glassy W80La20 (at.%) was studied in r2SCAN (remark: a learned potential made the glass; the alloy has partly unmixed), where its S_vib at T = 300 K equals 5.04 k_B per atom and its ZPE equals 22.3 meV per atom.
As measured, FeSi (P213) has a standard entropy of 11 cal/(mol K) (298 K). epsilon-FeSi (space group No. 198) was studied in r2SCAN, where its lattice vibrational entropy at 50 K equals 1.0 J/(mol K), its lattice vibrational entropy at 100 K equals 7.2 J/(mol K), its lattice vibrational entropy at 200 K equals 25.4 J/(mol K), its lattice vibrational entropy at 298 K equals 41.0 J/(mol K), its lattice vibrational entropy at 600 K equals 72.8 J/(mol K) and its lattice vibrational entropy at 1000 K equals 97.6 J/(mol K).
Within r2SCAN, InRh2Si (space group No. 59) is found to have an energy above the hull (EAH) of 17 meV per atom, a cohesive energy Ec of 5.17 eV atom⁻¹, a Fermi-level density of states of 0.30 per eV per atom, a γ_band of 2.80 mJ/(mol K²) and a mass per unit volume of 8.81 g/cc.
Within PET-OMAD-S (machine-learned potential), TlLuTe2 (space group No. 166) is found to have an entropy at 298.15 K of 213.76 J/(mol K).
Within r2SCAN, Gd2MoO12Se3 (space group No. 2) is found to have a CV at 50 K of 61 J/(mol K), a CV at 100 K of 155 J/(mol K), a CV at 200 K of 275 J/(mol K), a CV at 298 K of 340 J/(mol K), a CV at 600 K of 412 J/(mol K) and a CV at 1000 K of 436 J/(mol K).
Within PBEsol+DMFT, SnRu2Ba (space group No. 166) is found to have an electronic specific heat coefficient Cel/T of 16.308 mJ/(mol K²).
Within r2SCAN+rVV10, CeTe2 (space group No. 71) is found to have an energy above the hull (EAH) of 40 meV per atom, a cohesive energy Ec of 4.59 eV atom⁻¹, a Fermi-level density of states of 0.98 per eV per atom, a γ_band of 6.96 mJ/(mol K²), a mass per unit volume of 6.77 g/cc and an energy of formation including the spin-orbit interaction of -1.474 eV atom⁻¹.
La2Pd2SbP (space group P-6m2) was studied in r2SCAN, where its energy above the hull (EAH) equals 48 meV per atom, its cohesive energy Ec equals 4.97 eV atom⁻¹, its Fermi-level density of states equals 0.28 per eV per atom, its γ_band equals 3.96 mJ/(mol K²), its mass per unit volume equals 7.59 g/cc and its energy of formation including the spin-orbit interaction equals -1.305 eV atom⁻¹.
Experiment gives Ni3P (I-4) a heat capacity of 87.79 J/(mol K) (298 K). Within r2SCAN, tetragonal Ni3P is found to have a heat capacity Cp at 300 K of 93.2 J/(mol K), a gravimetric heat capacity (T = 300 K) of 0.450 kJ/(kg K) and a Cel of 1.6 J/(mol K).
Ge29Sb20Se51 glass was studied in r2SCAN+rVV10 (remark: a learned potential made the glass), where its S_vib at T = 300 K equals 5.04 k_B per atom and its ZPE equals 25.1 meV per atom.
Sr2YPdO6 (space group P21/c) was studied in r2SCAN, where its energy above the hull (EAH) equals 56 meV per atom, its cohesive energy Ec equals 5.25 eV atom⁻¹, its Fermi-level density of states equals 0.53 per eV per atom, its γ_band equals 12.5 mJ/(mol K²) and its mass per unit volume equals 5.66 g/cc.
RhVO4 (space group Cmmm) was studied in r2SCAN, where its energy above the hull (EAH) equals 60 meV per atom, its cohesive energy Ec equals 5.38 eV atom⁻¹, its Fermi-level density of states equals 0.39 per eV per atom, its γ_band equals 5.52 mJ/(mol K²) and its mass per unit volume equals 6.01 g/cc.
delta-WN (space group No. 187) was studied in PET-OMAD-S (machine-learned potential), where its lowest ω_opt(Γ) (< 0 if imaginary) equals 461.5 1/cm, its directionally averaged linear coefficient of thermal expansion (CTE) at 300 K equals 6.295 ppm/K, its CTE perpendicular to c at 300 K equals 10.54 ppm/K, its linear thermal expansion coefficient parallel to the c axis at 300 K equals -2.200 ppm/K, its mean Gruneisen parameter ⟨γ⟩ (300 K) equals 2.009 and its CP(T = 300 K) equals 41.58 J/(mol K).
amorphous Ga75Co25 was studied in r2SCAN (remark: a learned potential made the glass), where its S_vib at T = 300 K equals 4.34 k_B per atom and its ZPE equals 29.2 meV per atom.
CuWTi2 (space group No. 123) was studied in r2SCAN, where its lowest ω_opt(Γ) (< 0 if imaginary) equals 139.3 1/cm, its directionally averaged linear coefficient of thermal expansion (CTE) at 300 K equals 8.512 ppm/K, its mean Gruneisen parameter ⟨γ⟩ (300 K) equals 1.546, its CP(T = 300 K) equals 97.32 J/(mol K) and its entropy at 298.15 K equals 130.60 J/(mol K).
Cu4Co (space group No. 84) was studied in PBEsol+DMFT, where its electronic specific heat coefficient Cel/T equals 36.035 mJ/(mol K²).
Within r2SCAN, Nb5Rh4Cu (space group P4/mmm) is found to have an energy above the hull (EAH) of 50 meV per atom, a cohesive energy Ec of 6.11 eV atom⁻¹, a Fermi-level density of states of 0.85 per eV per atom, a γ_band of 20.1 mJ/(mol K²) and a mass per unit volume of 10.07 g/cc.
Within r2SCAN, Ag3PSe4 (space group No. 31) is found to have a CV at 50 K of 94.4 J/(mol K), a CV at 100 K of 144.0 J/(mol K), a CV at 200 K of 177.6 J/(mol K), a CV at 298 K of 188.8 J/(mol K), a CV at 600 K of 196.8 J/(mol K) and a CV at 1000 K of 198.4 J/(mol K).
Within PBEsol, HfTaN2 (space group P-3m1) is found to have an entropy at 298.15 K of 88.12 J/(mol K).
The (100) surface of CaNi2SiAs (space group I4mm) (4.0 Å film) was studied in PBEsol+DMFT, where its electronic specific heat coefficient Cel/T equals 8.885 mJ/(mol K²).
6H-perovskite CaBa3Sb2O9 was studied in r2SCAN, where its CV at 50 K equals 80 J/(mol K), its CV at 100 K equals 158 J/(mol K), its CV at 200 K equals 255 J/(mol K), its CV at 298 K equals 303 J/(mol K), its CV at 600 K equals 352 J/(mol K) and its CV at 1000 K equals 366 J/(mol K).
CoSr2O2Cl2 (space group No. 139) was studied in r2SCAN+U, where its CV at 50 K equals 39.2 J/(mol K), its CV at 100 K equals 95.2 J/(mol K), its CV at 200 K equals 140.7 J/(mol K), its CV at 298 K equals 156.8 J/(mol K), its CV at 600 K equals 169.4 J/(mol K) and its CV at 1000 K equals 172.9 J/(mol K).
Within r2SCAN, Ti3MnPd2Al3 (space group P-62m) is found to have an energy above the hull (EAH) of 64 meV per atom, a cohesive energy Ec of 4.56 eV atom⁻¹, a Fermi-level density of states of 0.64 per eV per atom, a γ_band of 13.50 mJ/(mol K²) and a mass per unit volume of 6.06 g/cc.
As measured, NbSe2 (P63/mmc) has a Sommerfeld coefficient of 20.49 mJ/(mol K²). 1T-NbSe2 was studied in PBEsol+DMFT, where its electronic specific heat coefficient Cel/T equals 4.752 mJ/(mol K²).